Ag(001) deposited on wurtzite-type AlN(11−20) by r2SCAN+rVV10 → interfacial separation 2.28 Å
Sb(0001) deposited on TiO2(101) (rutile type) by r2SCAN+rVV10 → interfacial separation 2.79 Å
Sb(0001) deposited on C(001) (diamond type) by r2SCAN+rVV10 → interfacial separation 1.76 Å
Ni(111) deposited on La-terminated X1 oxyorthosilicate-type La2SiO5(010) by r2SCAN+rVV10 → interfacial separation 1.54 Å
Al(111) deposited on FeSi-type CoSi(001) by r2SCAN+rVV10 → interfacial separation 1.88 Å
Bi(0001) on SnO2(110) (rutile structure) by r2SCAN+rVV10 → interfacial separation 2.06 Å
Nb(110) deposited on molybdenum disilicide-type MoSi2(101) by r2SCAN+rVV10 → interfacial separation 1.94 Å
monolayer InSe on TaN(100) by r2SCAN+rVV10 (remark: the sheet didn't stay whole) → interfacial spacing 2.60 Å, contact work function 3.13 eV